r2SCAN gives Ba2Ru2Ga5 [No. 123] a resistivity times mean free path along worst axis of 78.6 ×10⁻¹⁶ Ω m².
MS2 gives NbRhPb [No. 216] (same cell size and shape as NbRhSn) a computed smallest direct gap of 1.270 eV.